DFT results

LaCuTeS in P21/c by r2SCAN+rVV10 => volume of the unit cell (Z = 4) 373.6 Å³
spinel CdAl2O4 in Fd-3m, no. 227 by rev-vdW-DF2 => unit cell volume (Z = 8) 604.1 Å³
Al2NP in P3m1, no. 156 by BLYP => unit cell volume (Z = 1) 64.21 Å³
Ti2Ni3As4 in P3m1 by r2SCAN+rVV10 => conventional cell volume (9 atoms) 137.6 Å³
WTiTe4 in Cmm2, no. 35 by r2SCAN+rVV10 => conventional cell volume 324.1 Å³, number of atoms in the cell 12, volume per atom 27.01 Å³
CdHg4Se3S2 in P1, no. 1 by PET-OMAD-S (machine-learned potential) => unit cell volume (10 atoms) 272.2 Å³, volume per atom 27.22 Å³
BaNd2ZnS5 in I4/mcm, no. 140 by r2SCAN => unit cell volume 849.6 Å³, number of atoms in the cell 36, volume per atom 23.60 Å³
VO in Pmmn, no. 59 by r2SCANh => volume of the unit cell 39.28 Å³, number of atoms in the cell 4
NiTiTeO6 in P-31c, no. 163 by r2SCAN+U => volume of the unit cell 197.1 Å³, number of atoms in the cell 18, volume per atom 10.95 Å³
Ta3Ru2Pt in Pmma, no. 51 by r2SCAN => conventional cell volume (12 atoms) 192.0 Å³, volume per atom 16.00 Å³
Tl8Cd3Zn9Te16 in P2, no. 3 by r2SCAN => volume of the conventional unit cell 1097 Å³, number of formula units Z 1
TlCa16Si7O31F in Pm, no. 6 by PBE0 => volume of the unit cell (Z = 1) 789.0 Å³
TiRh2Be in Fm-3m, no. 225 by r2SCAN => unit cell volume 203.4 Å³, number of formula units Z 4
Pt2Mo-type VNi2 in Immm by r2SCAN => cell volume V 66.78 Å³, number of formula units Z 2
MgTe in P4_2/mnm, no. 136 by PET-OMat-S (machine-learned potential) => unit cell volume 288.6 Å³, number of atoms in the cell 8
MgZnSn in F-43m, no. 216 by r2SCAN+SOC => unit cell volume 259.0 Å³, number of atoms in the cell 12